Computed values

cubic YPt4Sn12 (Im-3) | r2SCAN | number of 4d electrons per yttrium atom in filled states 2.0 | EF-referenced center of mass of the occupied Y 4d partial DOS -2.08 eV | number of 5d electrons per platinum atom in filled states 9.0 | EF-referenced center of mass of the occupied Pt 5d partial DOS -3.75 eV | number of 5s electrons per tin atom in filled states 1.5 | EF-referenced center of mass of the occupied Sn 5s partial DOS -7.14 eV
monoclinic Ba3Bi2Sb4 (C2/m) | r²SCAN+rVV10 | number of 5s electrons per antimony atom in filled states 1.8 | EF-referenced center of mass of the occupied Sb 5s partial DOS -9.16 eV | number of 5p electrons per antimony atom in filled states 3.8 | EF-referenced center of mass of the occupied Sb 5p partial DOS -2.67 eV
hafnon (HfSiO4), +1% uniaxial strain parallel to [001] | r2SCAN | lowest zone-centre optic mode frequency (negative when imaginary) 147.4 cm^-1
tetragonal Hf2Pd2InBi (I-42d) | r2SCAN | elastic tensor component C11 184 GPa | elastic tensor component C12 93.9 GPa | elastic tensor component C13 92.3 GPa | elastic tensor component C33 180 GPa | elastic tensor component C44 62.2 GPa | elastic tensor component C66 61.4 GPa